Ga$_5$B$_2$N$_5$P$_2$ (R3m, No. 160) | r²SCAN+rVV10 | crystal density: 5.269 g/cm^3 | ⟨d$_{NN}$⟩: 1.963 Å | unit-cell parameter a: 3.013 Å | unit-cell edge length c: 60.40 Å
SrLa$_3$Mn$_3$CrO$_{12}$ (R3, No. 146) | r²SCAN+U | crystal density: 6.46 g/cm^3
iron carbide Fe$_4$C (I4/mmm, No. 139) | DFT (r2SCAN) | crystal density: 7.29 g/cm^3 | signed distance to the hull of all other phases (positive above): 150 meV per atom | cohesive energy: 5.11 eV atom⁻¹ | total DOS at the Fermi energy: 0.67 per eV per atom
beryllium aluminum rhodium selenide BeAlRhSe$_4$ (Imma, No. 74) | DFT (r2SCAN) | crystal density: 5.65 g/cm^3 | signed distance to the hull of all other phases (positive above): 38 meV per atom | cohesive energy: 4.06 eV atom⁻¹
Mn3Fe3Ga2 (P-4m2) | DFT (r2SCAN) | crystal density: 7.50 g/cm^3 | signed distance to the hull of all other phases (positive above): 47 meV per atom | cohesive energy: 3.77 eV atom⁻¹ | total DOS at the Fermi energy: 0.48 per eV per atom
orthorhombic copper germanate (Pmma, No. 51) | r²SCAN+rVV10 | crystal density: 5.23 g/cm^3 | cohesive energy: 4.75 eV atom⁻¹ [lab value: density = 5.11 g/cm³]
HfInGa2 (I4/mmm) | DFT (r2SCAN) | crystal density: 9.74 g/cm^3 | signed distance to the hull of all other phases (positive above): 28 meV per atom | cohesive energy: 3.96 eV atom⁻¹ | total DOS at the Fermi energy: 0.26 per eV per atom
Ba4BiScTi4O15 (Cmmm, no. 65) | DFT (r2SCAN) | crystal density: 6.39 g/cm^3